{"compound": "tetragonal Y₂ScCBi", "space_group": "P4/mmm, #123", "method": "r²SCAN", "magnetic moment per formula unit [μB]": 0.00}